{"formula": "In₂Ga₄Te₃S₃", "sg": "Cm", "xc": "PET-OMat-S+D3(BJ) (machine-learned potential)", "cell volume V (24 atoms) [Å³]": 636.6}
{"formula": "Sn₇Ge₄Si", "sg": "P3m1", "xc": "GFN1-xTB (tight binding)", "cell volume V [Å³]": 350.7, "number of formula units Z": 1, "volume per atom [Å³]": 29.23}
{"formula": "RaAuO₂", "sg": "P4/mmm", "xc": "r²SCAN+rVV10", "cell volume V [Å³]": 70.92, "number of atoms in the cell": 4, "volume per atom [Å³]": 17.73}
{"formula": "MoWReS₆", "sg": "Cm", "xc": "PBE+D3(BJ)", "cell volume V [Å³]": 307.1, "number of atoms in the cell": 18}
{"formula": "ordered Ba₀.₂₅Ca₁.₇₅Hf₃O₈", "sg": "Cm", "xc": "r2SCAN meta-GGA", "cell volume V (104 atoms) [Å³]": 1492}
{"formula": "AuAgBr₂", "sg": "R3m", "xc": "DFT (PBEsol)", "cell volume V (hexagonal axes, Z = 3) [Å³]": 340.9}
{"formula": "LiScPu2O8", "sg": "Cmmm", "xc": "r2SCAN meta-GGA", "cell volume V [Å³]": 302.9, "number of formula units Z": 2, "volume per atom [Å³]": 12.62}
{"formula": "CuPt-ordered InGaAs2", "sg": "R3m", "xc": "PET-OMat-S (machine-learned potential)", "cell volume V (hexagonal axes) [Å³]": 321.4, "number of atoms in the cell": 12}
{"formula": "Bi2HgO6", "sg": "P-31m", "xc": "HSE06 hybrid DFT", "cell volume V [Å³]": 130.4, "number of atoms in the cell": 9}
{"formula": "Sc₂Rh₄TlAl", "sg": "P4/mmm", "xc": "DFT (PBEsol)", "cell volume V (Z = 1) [Å³]": 124.1}
{"formula": "NiAs", "sg": "F-43m", "xc": "r2SCAN meta-GGA", "cell volume V [Å³]": 144.1, "number of atoms in the cell": 8}
{"formula": "CoPt2Ni2", "sg": "I4mm", "xc": "r2SCAN meta-GGA", "cell volume V [Å³]": 126.9, "number of formula units Z": 2, "volume per atom [Å³]": 12.69}